Calculated properties

| compound | symmetry | functional | γel [mJ/(mol K²)] |
|---|---|---|---|
| rhombohedral Pd₃InSnSe₂ | R3̄m, No. 166 | PBEsol+DMFT | 8.603 |